DFT results

Task: estimate the the RPA on the spins' coupling (on r2SCAN+U's orbitals) result for Co₉FeO₂₀ in P-1.
Answer: RPA energy gain of ferromagnetic over antiparallel alignment -71 meV per magnetic atom

Task: estimate the the RPA on the spins' coupling (on r2SCAN+U's orbitals) result for Mn2Te3O8 in C2/c.
Answer: RPA energy gain of ferromagnetic over antiparallel alignment -9 meV per magnetic atom